PBEsol predicts that the (100) surface of Nb2W2Mo3 in C2/m (14.9 Å film) has a WF of 3.95 eV. r²SCAN predicts that the (112) surface of ScNi2Si2 in I4/mmm (no spin) has a WF of 4.61 eV. r2SCAN+rVV10 gives RuMo<sub>5</sub>(01-14) surface in P-3m1 a WF of 4.28 eV. r²SCAN predicts that the (100) surface of Sc2Pd2Sn in P4/mbm (11.2 Å film) has a WF of 3.37 eV. r²SCAN gives InZnPt<sub>6</sub>(111) surface in P4/mmm a WF of 4.88 eV. r²SCAN gives WEr<sub>4</sub>N<sub>4</sub>(111) surface in P4/nmm a WF of 2.71 eV. r²SCAN gives Fe<sub>3</sub>Mn(210) surface in Pm-3n a WF of 4.24 eV. r2SCAN+rVV10 predicts that In<sub>4</sub>Sb<sub>3</sub>Se(101) surface in I-42m (terminated by half a layer of Se, with In beneath) has a WF of 4.27 eV. r²SCAN predicts that the (11-20) surface of NiCu3 in P-6m2 (7.5 Å film) has a WF of 4.40 eV. HSE06 gives YLa<sub>4</sub>Se<sub>5</sub>(001) surface in I4/m (9.0 Å film) a WF of 2.20 eV. r2SCAN+rVV10 gives NiPd<sub>2</sub>VGe<sub>2</sub>(100) surface in P2<sub>1</sub>/m (12.4 Å film) a WF of 4.68 eV. PBEsol predicts that Sn<sub>2</sub>Ti<sub>6</sub>O(0001) surface in P-3m1 (4.7 Å film) has a WF of 4.40 eV. r²SCAN gives RuZnO<sub>4</sub>(11-1) surface in P2/c a WF of 6.59 eV. r²SCAN predicts that Ni<sub>2</sub>ZnO<sub>4</sub>(101) surface in I4<sub>1</sub>/a (Zn-terminated, with 2 O beneath) has a WF of 6.09 eV. r²SCAN gives the (20-23) surface of Mg9Si5 in P63/m a WF of 4.02 eV. PBEsol gives NiCrN<sub>2</sub>(110) surface in I-42d (7.6 Å film) a WF of 5.20 eV.